Calculated properties

Hf2ZrGeO8 in Pmm2
functional: PBE
unit cell volume: 134.0 Å³
number of formula units Z: 1

RuNi8 in I4/mmm
functional: HSE06
unit cell volume: 209.1 Å³
number of formula units Z: 2

Nb2GaP in R-3m
functional: r2SCAN
cell volume V (hexagonal axes): 205.1 Å³
number of atoms in the cell: 12

Zr3Ti3Si2P in P-62m
functional: r2SCAN
volume of the unit cell: 154.5 Å³
number of formula units Z: 1

NiCu4Al5 in Cm
functional: MACE-MPA-0 (machine-learned potential)
cell volume (20 atoms): 275.2 Å³

W2OsN in P6_3/mmc
functional: r2SCAN
cell volume V: 100.5 Å³
number of atoms in the cell: 8

Sr2Ag3AuSn4 in P-4m2
functional: r2SCAN
unit cell volume: 254.2 Å³
number of atoms in the cell: 10

SrAl6 in Cmmm
functional: PBEsol
unit cell volume (Z = 2): 285.0 Å³

ZnGa8 in I4/mmm
functional: r2SCAN
unit cell volume (18 atoms): 321.5 Å³
volume per atom: 17.86 Å³

rock-salt YSe in Fm-3m
functional: LDA
unit-cell volume (8 atoms): 180.3 Å³

A-type Gd2O3
functional: PBEsol
cell volume (5 atoms): 69.26 Å³

TlSrGeCl5 in C2/c
functional: r2SCAN+rVV10
volume of the unit cell: 1001 Å³
number of atoms in the cell: 32
volume per atom: 31.27 Å³

Ta5Si3N in P6_3/mcm
functional: r2SCAN
volume of the unit cell (Z = 2): 257.6 Å³
volume per atom: 14.31 Å³

Mg2NiAu4 in I4/mmm
functional: HSEsol
unit cell volume (Z = 2): 237.1 Å³

kesterite Cu2CdSnSe4 in I-4
functional: PBEsol
unit-cell volume (Z = 2): 384.9 Å³

Y2CuAgC in P4/mmm
functional: HSE06
cell volume: 95.60 Å³
number of atoms in the cell: 5